First-principles data

[r²SCAN+rVV10] a-Sn–Ge–Te–Se (13 at.% Sn, 37 at.% Ge, 29 at.% Te and 21 at.% Se) (remark: a learned potential made the glass; its conductivities tend to be high): Cahill-Pohl minimum thermal conductivity at 300 K = 0.32 W/(m K), Cahill-Pohl minimum thermal conductivity at high temperature = 0.33 W/(m K), longitudinal speed of sound = 2.67 km/s, transverse speed of sound = 1.47 km/s
[r²SCAN+rVV10] a-La₀.₆₂Si₀.₂₃Hf₀.₀₉Al₀.₀₆Ox (remark: a learned potential made the glass): Cahill-Pohl minimum thermal conductivity at 300 K = 0.79 W/(m K), Cahill-Pohl minimum thermal conductivity at high temperature = 0.86 W/(m K), longitudinal speed of sound = 4.73 km/s, transverse speed of sound = 2.38 km/s
[r²SCAN+rVV10] a-BNH (atomic ratio B:N:H = 46:46:8, 2.595 g/cc) (remark: a learned potential made the glass): Cahill-Pohl minimum thermal conductivity at 300 K = 1.9 W/(m K), Cahill-Pohl minimum thermal conductivity at high temperature = 3.7 W/(m K), longitudinal speed of sound = 11.6 km/s, transverse speed of sound = 6.77 km/s
[r²SCAN+rVV10] amorphous lanthanum lutetium oxide (Lu/(La+Lu) = 0.23) (remark: a learned potential made the glass): Cahill-Pohl minimum thermal conductivity at 300 K = 0.67 W/(m K), Cahill-Pohl minimum thermal conductivity at high temperature = 0.72 W/(m K), longitudinal speed of sound = 4.27 km/s, transverse speed of sound = 2.10 km/s